Task: estimate the DFT (LDA) result for Al2In2NP2As (Pm).
Answer: energy of mixing from Al4NP2As and In4NP2As in the Pm structure -47.63 meV/atom